DFT results

r2SCAN+rVV10 with HSE06 band edges predicts that the orthorhombic Ca2SnO4(101)/cubic LaAlO3(110) heterojunction has a valence band offset of Ca2SnO4 with respect to LaAlO3 of -0.22 eV and a conduction band offset of Ca2SnO4 with respect to LaAlO3 of -0.61 eV.
HSE gives PdHCl5 in #8 a calculated band gap of 0.7 eV.
r²SCAN gives PbRhCe in #189 a Ce 5d electron count per atom (filled states) of 2.2, an occupied Ce 5d band center relative to the Fermi level of -2.17 eV, a Ce 4f electron count per atom (filled states) of 1.1, an occupied Ce 4f band center relative to the Fermi level of -0.34 eV, a Rh 4d electron count per atom (filled states) of 8.4 and an occupied Rh 4d band center relative to the Fermi level of -2.16 eV.
GGA-PBEsol gives gallium orthovanadate in #63 (remark: without LO-TO splitting) a top zone-centre optical mode of 947 cm-1.